First-principles data

Ti2MnNiPt2Ga2 (space group P-4m2) by DFT-r2SCAN => electric field gradient V<sub>zz</sub> at Ga 4.33 ×10²¹ V/m², gallium electric field gradient (EFG) asymmetry parameter 0.64, Ga NQCC (absolute value) 17.9 MHz, highest NQR transition frequency for Ga 9.55 MHz
Sr<sub>2</sub>Pt<sub>4</sub>Sn<sub>3</sub>Si (space group P-4m2, tetragonal) by DFT-r2SCAN => electric field gradient V<sub>zz</sub> at Sr 0.55 ×10²¹ V/m², strontium electric field gradient (EFG) asymmetry parameter 0.07, Sr NQCC (absolute value) 4.05 MHz, highest NQR transition frequency for Sr 0.676 MHz, electric field gradient V<sub>zz</sub> at Si -2.18 ×10²¹ V/m², silicon electric field gradient (EFG) asymmetry parameter 0.00
TlNdSiS<sub>4</sub> (space group P2<sub>1</sub>/m, monoclinic) by r2SCAN+rVV10 => electric field gradient V<sub>zz</sub> at Tl 6.20 ×10²¹ V/m², thallium electric field gradient (EFG) asymmetry parameter 0.46, electric field gradient V<sub>zz</sub> at Si -1.17 ×10²¹ V/m², silicon electric field gradient (EFG) asymmetry parameter 0.24
Sr<sub>3</sub>Mn<sub>2</sub>ZrO<sub>9</sub> (space group P-3m1, trigonal) by r2SCAN+U => electric field gradient V<sub>zz</sub> at Mn 0.056 ×10²¹ V/m², manganese electric field gradient (EFG) asymmetry parameter 0.00, Mn NQCC (absolute value) 0.445 MHz, highest NQR transition frequency for Mn 0.133 MHz, electric field gradient V<sub>zz</sub> at Zr -1.49 ×10²¹ V/m², zirconium electric field gradient (EFG) asymmetry parameter 0.00
Ba<sub>8</sub>Pd<sub>2</sub>Pt (space group C2/m, monoclinic) by DFT-r2SCAN => electric field gradient V<sub>zz</sub> at Pd -3.93 ×10²¹ V/m², palladium electric field gradient (EFG) asymmetry parameter 0.62, Pd NQCC (absolute value) 62.6 MHz, highest NQR transition frequency for Pd 17.7 MHz
SmRu<sub>2</sub>CP (space group Cmcm, orthorhombic) by DFT-r2SCAN => electric field gradient V<sub>zz</sub> at Ru 4.92 ×10²¹ V/m², ruthenium electric field gradient (EFG) asymmetry parameter 0.85, Ru NQCC (absolute value) 54.7 MHz, highest NQR transition frequency for Ru 14.8 MHz, electric field gradient V<sub>zz</sub> at C -2.86 ×10²¹ V/m², carbon electric field gradient (EFG) asymmetry parameter 0.36
Fr<sub>2</sub>SnTeSe<sub>2</sub> (space group C2/m, monoclinic) by r2SCAN+rVV10 => electric field gradient V<sub>zz</sub> at Sn -13.1 ×10²¹ V/m², tin electric field gradient (EFG) asymmetry parameter 0.79, electric field gradient V<sub>zz</sub> at Te 64.7 ×10²¹ V/m², tellurium electric field gradient (EFG) asymmetry parameter 0.03
Cs<sub>4</sub>HTeI (space group I4mm, tetragonal) by r2SCAN+rVV10 => electric field gradient V<sub>zz</sub> at H -0.05 ×10²¹ V/m², hydrogen electric field gradient (EFG) asymmetry parameter 0.00, H NQCC (absolute value) 0.0035 MHz, highest NQR transition frequency for H 0.0026 MHz, electric field gradient V<sub>zz</sub> at Te -1.98 ×10²¹ V/m², tellurium electric field gradient (EFG) asymmetry parameter 0.00